{"compound": "CaMnRhSi2", "space_group": "I-4m2", "method": "HSE", "theoretical band gap [eV]": 0.00}
{"compound": "calcium orthostannate (Ca2SnO4)", "space_group": "Pbam", "method": "DD-r2SCANH with spin-orbit coupling", "theoretical band gap [eV]": 5.78, "measured": "band gap 5.05 eV"}
{"compound": "Y3Sc2Mg", "space_group": "P4/mmm", "method": "r²SCAN", "theoretical band gap [eV]": 0.00}
{"compound": "La4Ni6Pt2SiGe7", "space_group": "I-42m", "method": "r2SCAN+rVV10", "theoretical band gap [eV]": 0.00}
{"compound": "SrGa4ThN6", "space_group": "Cm", "method": "GGA-PBEsol", "theoretical band gap [eV]": 1.80}
{"compound": "ZrSnS2Se2", "space_group": "Cm", "method": "HSE06+D3(BJ)", "theoretical band gap [eV]": 0.31}
{"compound": "BaAs", "space_group": "P-6m2", "system": "constrained to the BaSb lattice", "method": "PBE0", "theoretical band gap [eV]": 1.24}
{"compound": "InGa4P3As2", "space_group": "I-4m2", "method": "GGA-PBEsol", "theoretical band gap [eV]": 0.80}
{"compound": "Tl2HfI2Br4", "space_group": "C2/m", "method": "HSE", "theoretical band gap [eV]": 3.51}
{"compound": "Te2Se", "space_group": "P63mc", "system": "under an applied pressure of 1.5 GPa", "method": "HISS", "theoretical band gap [eV]": 0.79}
{"compound": "Ga2Al2BN5", "space_group": "R3m", "method": "HSE", "theoretical band gap [eV]": 3.82}
{"compound": "Li2PbMgCl6", "space_group": "R3", "method": "HSE", "theoretical band gap [eV]": 5.16}
{"compound": "yttrium oxyorthogermanate (Y2GeO5)", "space_group": "C2/c", "method": "HSE", "theoretical band gap [eV]": 5.86}
{"compound": "D019 trititanium aluminide", "system": "shear strain of +3.6% between the [1-100] and [0001] directions", "method": "HSE", "theoretical band gap [eV]": 0.00, "measured": "unstrained Ti3Al (P63/mmc): band gap 0 eV (metallic, no gap)"}
{"compound": "Ac2AlVO6", "space_group": "C2/m", "method": "HSE", "theoretical band gap [eV]": 2.69}
{"compound": "LiMgAlMo3O12", "space_group": "R-3", "method": "HSE", "theoretical band gap [eV]": 5.50}